First-principles data

crystal & symmetry & case & method & result \\
\hline
Pt₃Se₄ & Fd3̄m & - & r2SCAN & electrons per atom (filled shells, Pt 5d) 8.7; band centre from the Fermi level (filled shells, Pt 5d) -3.96 eV; electrons per atom (filled shells, Se 4p) 4.3; band centre from the Fermi level (filled shells, Se 4p) -4.72 eV \\
O₈RhSr₄Ta & Cmmm & CB electrons & HSE06 with spin–orbit coupling & Seebeck coefficient at 600 K (doping 1e+18 per cm³) -571 μV/K; Seebeck coefficient at 600 K (doping 1e+19 per cm³) -373 μV/K; Seebeck coefficient at 600 K (doping 1e+20 per cm³) -176 μV/K; Seebeck coefficient at 600 K (doping 1e+21 per cm³) -55 μV/K \\